{"compound": "In4PSb3", "space_group": "Pmm2", "method": "PET-MAD-S 1.6 (machine-learned potential)", "volume of the unit cell [Å³]": 259.2, "number of formula units Z": 1}
{"compound": "tetragonal Zn2SnPbSb4", "space_group": "I-4, tetragonal", "method": "PBEsol", "volume of the conventional unit cell (16 atoms) [Å³]": 506.9}
{"compound": "rhombohedral Sb", "space_group": "R-3m, rhombohedral", "method": "PET-OMat-S (machine-learned potential)", "cell volume (hexagonal axes) [Å³]": 192.1, "number of atoms in the cell": 6}
{"compound": "monoclinic YP5O14", "space_group": "C2/c, monoclinic", "method": "r2SCAN", "cell volume [Å³]": 2059, "number of formula units Z": 8}
{"compound": "tetragonal CuNb2Sb3", "space_group": "P-4m2, tetragonal", "method": "PET-OMAD-S (machine-learned potential)", "volume of the conventional unit cell (6 atoms) [Å³]": 115.7}
{"compound": "6H hexagonal perovskite Ba3SrTa2O9", "method": "PBE0", "unit cell volume [Å³]": 495.9, "number of atoms in the cell": 30}
{"compound": "cubic NaAg2", "space_group": "Fd-3m, cubic", "method": "SevenNet-0 (machine-learned potential)", "conventional cell volume [Å³]": 521.2, "number of formula units Z": 8}
{"compound": "tetragonal Zr6CuSn2", "space_group": "I4/mcm, tetragonal", "method": "r²SCAN+rVV10", "conventional cell volume [Å³]": 776.2, "number of atoms in the cell": 36, "volume per atom [Å³]": 21.56}